| compound | space group | case | theory | remark | result |
|---|---|---|---|---|---|
| Sr2OTe | P4/nmm | at 600 kelvin | r²SCAN+rVV10 | - | size of cubic forces relative to harmonic forces in per cent for classical thermal motion 26; 100 × τ_4ph⁻¹/τ_total⁻¹ for heat-carrying modes 22; percentage of κ_lat carried by phonon coherences 9 |
| Na3PtGa3O8 | R-3m | - | DFT (r2SCAN) | - | effective mass of conduction electrons within the a–b plane 0.76 mₑ; effective mass of electrons along the crystallographic c axis 1.8 mₑ |
| Ca2GaSi | Amm2 | - | DFT (r2SCAN) | - | density of electronic states at ε_F 0.28 per eV per atom |
| Tl2RhIrS4 | P-3m1 | temperature: 300 | PET-OMAD, anharmonic (SCPH), on a structure that the potential relaxed and DFT didn't | - | lowest static phonon frequency in the supercell at 300 K (SCPH, machine-learned potential) 13 cm⁻¹; static frequency of the softest cell-doubling mode at 300 K (SCPH, machine-learned potential) 13 cm⁻¹; anharmonicity measure σ including zero-point motion at 300 K from SCPH with a machine-learned potential 0.22; F_vib(300 K, SCPH, MLIP) -27.8 meV per atom; onset temperature of phonon stability (SCPH, ML potential) 0.0 K; σ^A (300 K, SCPH, MLIP, no zero-point motion) 0.21 |
| SrPrMn2O5F | P2_1 | - | DFT (r2SCAN) | not an altermagnet | current spin polarization along the optimal direction 0.00 %; largest altermagnetic band splitting 0.00 eV; mean altermagnetic spin-splitting energy ⟨ΔE⟩ 0.000 eV |
| ordered Hf0.875Zr0.125O2 | P1 | - | DFT (r2SCAN) | - | G 117 GPa; tensile modulus 298 GPa; ν 0.27; crystal density 9.90 g cm⁻³; bulk modulus (K) 220 GPa; A^U 0.18 |
| ordered Sn0.1Ge0.3Si0.6 | Imm2 | - | hybrid DFT (HSE06) | - | heat of formation 0.1 eV per atom |
| Ba2MgAg4Sn3 | P-4m2 | - | DFT (r2SCAN) | - | imaginary part of the interband dielectric function at 3 eV 9.0; imaginary part of the interband dielectric function at 5 eV 5.6 |